Calculated properties

r2SCAN+rVV10 predicts that CuGe2P3 in Cc has a shear elastic modulus of 59 GPa and a Young's modulus of 147 GPa.
r²SCAN gives cascandite (CaHO₉ScSi₃) a shear elastic modulus of 53.0 GPa, a Young's modulus of 132 GPa, a Poisson's ratio (μ) of 0.25, a density of 3.02 g/cm^3, a bulk modulus under hydrostatic loading of 83.3 GPa and an elastic anisotropy index Aᵁ of 1.0.
r²SCAN predicts that the Tb-Tc-Ga compound Tb₂Tc₃Ga in P6₃/mmc, hexagonal has a shear elastic modulus of 44 GPa and a Young's modulus of 119 GPa.
r²SCAN gives UIrGe2 in Immm a shear elastic modulus of 59.0 GPa, a Young's modulus of 154 GPa, a Poisson's ratio (μ) of 0.31, a density of 12.4 g/cm^3, a bulk modulus under hydrostatic loading of 134 GPa and an elastic anisotropy index Aᵁ of 0.39.
r2SCAN+rVV10 gives Sr₅Bi₂Sb₂ (strontium bismuth antimonide) in Cmce, orthorhombic a shear elastic modulus of 18.4 GPa, a Young's modulus of 46.9 GPa, a Poisson's ratio (μ) of 0.27, a density of 5.61 g/cm^3, a bulk modulus under hydrostatic loading of 34.4 GPa and an elastic anisotropy index Aᵁ of 0.78.
r²SCAN predicts that antiperovskite AlNTi₃ has a shear elastic modulus of 30.1 GPa, a Young's modulus of 85.2 GPa, a Poisson's ratio (μ) of 0.42, a density of 4.41 g/cm^3, a bulk modulus under hydrostatic loading of 174 GPa and an elastic anisotropy index Aᵁ of 3.4.
r²SCAN gives VCoB4 in R3m a shear elastic modulus of 204 GPa and a Young's modulus of 491 GPa.
r²SCAN predicts that the Sc-Pd-Pt compound Sc₂Pd₃Pt₃ in Pmmm, orthorhombic has a shear elastic modulus of 76.7 GPa, a Young's modulus of 202 GPa, a Poisson's ratio (μ) of 0.32, a density of 13.1 g/cm^3, a bulk modulus under hydrostatic loading of 187 GPa and an elastic anisotropy index Aᵁ of 0.63.
r2SCAN+U gives BaTiV₂O₆ (barium titanium vanadium oxide) in Cmc2₁, orthorhombic a shear elastic modulus of 43 GPa and a Young's modulus of 113 GPa.
r²SCAN predicts that the Sc-Rh-Pd-Cu compound Sc₄RhPdCu₂ in R3̄m, rhombohedral has a shear elastic modulus of 43.8 GPa, a Young's modulus of 116 GPa, a Poisson's ratio (μ) of 0.33, a density of 6.25 g/cm^3, a bulk modulus under hydrostatic loading of 113 GPa and an elastic anisotropy index Aᵁ of 0.05.
r²SCAN predicts that the Ba-Ni-Zn compound Ba₃Ni₂Zn₄ in C2/m, monoclinic has a shear elastic modulus of 11.2 GPa, a Young's modulus of 30.5 GPa, a Poisson's ratio (μ) of 0.36, a density of 5.79 g/cm^3, a bulk modulus under hydrostatic loading of 35.7 GPa and an elastic anisotropy index Aᵁ of 0.40.
r²SCAN predicts that C₂Hf₃Sb in P6₃/mmc, hexagonal has a shear elastic modulus of 91 GPa and a Young's modulus of 233 GPa.
r²SCAN predicts that GeI₂Sb₄Te₆ in C222₁, orthorhombic has a shear elastic modulus of 14 GPa and a Young's modulus of 34 GPa.
r2SCAN+rVV10 predicts that C₁₂H₁₁N₃OS in P1̄, triclinic has a shear elastic modulus of 6.8 GPa, a Young's modulus of 17.6 GPa, a Poisson's ratio (μ) of 0.30, a density of 1.54 g/cm^3, a bulk modulus under hydrostatic loading of 13.7 GPa and an elastic anisotropy index Aᵁ of 4.2.
r2SCAN+rVV10 predicts that K3SnBi2 in Cmcm has a shear elastic modulus of 19 GPa and a Young's modulus of 45 GPa.
r²SCAN gives Sr2MgAl7 in P-4m2 a shear elastic modulus of 38.4 GPa, a Young's modulus of 93.3 GPa, a Poisson's ratio (μ) of 0.21, a density of 2.82 g/cm^3, a bulk modulus under hydrostatic loading of 54.1 GPa and an elastic anisotropy index Aᵁ of 0.15.
r²SCAN predicts that P₃RhSi₃ in P1, triclinic has a shear elastic modulus of 94.6 GPa, a Young's modulus of 229 GPa, a Poisson's ratio (μ) of 0.21, a density of 3.99 g/cm^3, a bulk modulus under hydrostatic loading of 131 GPa and an elastic anisotropy index Aᵁ of 0.66.
r²SCAN predicts that InAl3P4 in P-43m has a shear elastic modulus of 46 GPa and a Young's modulus of 117 GPa.
r²SCAN gives Ba4Sb6O19 in Pn-3 a shear elastic modulus of 47 GPa and a Young's modulus of 124 GPa.
r2SCAN+U gives Na2Ba6Mn2Ru2O17 in P63/mmc a shear elastic modulus of 40.6 GPa, a Young's modulus of 104 GPa, a Poisson's ratio (μ) of 0.28, a density of 5.54 g/cm^3, a bulk modulus under hydrostatic loading of 80.0 GPa and an elastic anisotropy index Aᵁ of 0.13.
r²SCAN predicts that AgCu4F7 in Imm2 has a shear elastic modulus of 19.9 GPa, a Young's modulus of 53.7 GPa, a Poisson's ratio (μ) of 0.35, a density of 5.49 g/cm^3, a bulk modulus under hydrostatic loading of 51.0 GPa and an elastic anisotropy index Aᵁ of 1.6.
r²SCAN predicts that the Ru-Pt compound RuPt₅ in P4/mmm, tetragonal has a shear elastic modulus of 89.1 GPa, a Young's modulus of 242 GPa, a Poisson's ratio (μ) of 0.36, a density of 19.9 g/cm^3, a bulk modulus under hydrostatic loading of 282 GPa and an elastic anisotropy index Aᵁ of 0.13.
r2SCAN+rVV10 gives Mg₃SSe₂ in P3̄m1, trigonal a shear elastic modulus of 51 GPa and a Young's modulus of 124 GPa.
r²SCAN predicts that GdCo3Ga2 in P6/mmm has a shear elastic modulus of 49 GPa.
r²SCAN gives the Fe-Co compound Fe₃Co₅ in Im3̄m, cubic a shear elastic modulus of 112 GPa, a Young's modulus of 284 GPa, a Poisson's ratio (μ) of 0.27, a density of 8.49 g/cm^3, a bulk modulus under hydrostatic loading of 202 GPa and an elastic anisotropy index Aᵁ of 0.70.
r²SCAN predicts that Sr4Pt9Al13 in P-6m2 has a shear elastic modulus of 42.4 GPa, a Young's modulus of 113 GPa, a Poisson's ratio (μ) of 0.33, a density of 8.39 g/cm^3, a bulk modulus under hydrostatic loading of 113 GPa and an elastic anisotropy index Aᵁ of 0.03.
r²SCAN gives the Pd-Au-Zn compound Pd₂AuZn₅ in I4/mmm, tetragonal a shear elastic modulus of 33.2 GPa, a Young's modulus of 91.7 GPa, a Poisson's ratio (μ) of 0.38, a density of 10.6 g/cm^3, a bulk modulus under hydrostatic loading of 131 GPa and an elastic anisotropy index Aᵁ of 3.5.
r2SCAN+rVV10 gives K₄MgCl₆ (potassium magnesium chloride) in Im3̄m, cubic a shear elastic modulus of 11 GPa and a Young's modulus of 26 GPa.
r²SCAN predicts that CaNi₅Ge₂ (calcium nickel germanide) in Immm, orthorhombic has a shear elastic modulus of 62.1 GPa, a Young's modulus of 161 GPa, a Poisson's ratio (μ) of 0.30, a density of 7.16 g/cm^3, a bulk modulus under hydrostatic loading of 132 GPa and an elastic anisotropy index Aᵁ of 0.57.
r²SCAN gives B₂BeO₄ in Cc, monoclinic a shear elastic modulus of 179 GPa and a Young's modulus of 434 GPa.
r2SCAN+rVV10 predicts that Ba₂Se₄Si in P2₁/m, monoclinic has a shear elastic modulus of 17.0 GPa, a Young's modulus of 43.3 GPa, a Poisson's ratio (μ) of 0.27, a density of 4.89 g/cm^3, a bulk modulus under hydrostatic loading of 31.0 GPa and an elastic anisotropy index Aᵁ of 1.3. When Ba2Se4Si (P21/m) is measured, the density is 4.9 g/cm³ (monoclinic, calculated from X-ray cell).
r²SCAN predicts that Fe₂C (iron carbide) in Pnnm, orthorhombic has a shear elastic modulus of 107 GPa and a Young's modulus of 279 GPa.